Computed values

* cubic NaBa$_3$Si$_{23}$ (Pm$\bar{3}$n): DFT (r2SCAN) average Bader volume per Na atom 9.3 Å³, average Bader volume per Ba atom 26.5 Å³, average Bader volume per Si atom 19.8 Å³
* K6CoSe4 (P63mc): r2SCAN+rVV10 average Bader volume per K atom 22.7 Å³, average Bader volume per Co atom 14.7 Å³, average Bader volume per Se atom 45.2 Å³